triclinic AuBiSbF₁₂ [No. 1] by rev-vdW-DF2 (remark: doubtful: the cell and its end members may not have kept one structure) → energy of mixing ΔE_mix (reference states: AuSb₂F₁₂ and AuBi₂F₁₂, both in space group P-1) 20.02 meV per atom